[AMSET without the carriers' screening of phonons (r2SCAN's bands fitted to HSE06's, with spin-orbit coupling)] Mg2HgS3 in Fdd2: μe (AMSET, 600 K) = 29 cm²/(V s), peak n-type thermoelectric power factor S²σ at 600 K from AMSET = 2.5 μW/(cm K²), AMSET-predicted Seebeck coefficient α at 600 K for 10¹⁹ cm⁻³ electron doping = -223 μV/K, peak dimensionless figure of merit for electron carriers at 600 K with an assumed phonon thermal conductivity κph = 0.13, AMSET electron mobility along the second-best axis at 600 K = 27 cm²/(V s), polar optical phonon scattering rate of electrons in the pure crystal at 600 K = 206.6 per ps
[AMSET without the carriers' screening of phonons (r2SCAN's bands fitted to HSE06's, with spin-orbit coupling)] Sc2ZnSe4 spinel: μe (AMSET, 600 K) = 51 cm²/(V s), peak n-type thermoelectric power factor S²σ at 600 K from AMSET = 4.0 μW/(cm K²), AMSET-predicted Seebeck coefficient α at 600 K for 10¹⁹ cm⁻³ electron doping = -216 μV/K, peak dimensionless figure of merit for electron carriers at 600 K with an assumed phonon thermal conductivity κph = 0.19, AMSET electron mobility along the second-best axis at 600 K = 51 cm²/(V s), polar optical phonon scattering rate of electrons in the pure crystal at 600 K = 119.3 per ps